Calculated properties

r2SCAN meta-GGA run on Nb2BS (P63/mmc) finished: compression modulus = 191 GPa
r2SCAN meta-GGA run on Pa3Al (Pm-3m) finished: compression modulus = 101 GPa
GGA-PBEsol run on HfTiCoNi (Amm2) finished: compression modulus = 169 GPa
MACE-MPA-0 (machine-learned potential) run on trigonal SnMn2F6 (P-31m) finished: compression modulus = 64 GPa
r2SCAN meta-GGA run on Zr2InC MAX phase (P63/mmc) finished: compression modulus = 127 GPa [experiment: bulk modulus 127 GPa (MAX phase)]
r2SCAN meta-GGA run on trigonal rubidium tellurite (P-3) finished: compression modulus = 24 GPa
r2SCAN meta-GGA run on Zr2TiNi3PdAs4 (Pm) finished: compression modulus = 140 GPa
r²SCAN+U run on orthorhombic Sr4NiTaO8 (Cmmm) finished: compression modulus = 128 GPa
r²SCAN+rVV10 run on orthorhombic Cs2AgNbTe4 (Fddd) finished: compression modulus = 16 GPa
GGA-PBEsol run on La3SiN (Pnma) finished: compression modulus = 76 GPa
r2SCAN meta-GGA run on monoclinic La4C7 (P21/c) finished: compression modulus = 97 GPa
r2SCAN meta-GGA run on tetragonal Ag4Zn5 (I4/mmm) finished: compression modulus = 104 GPa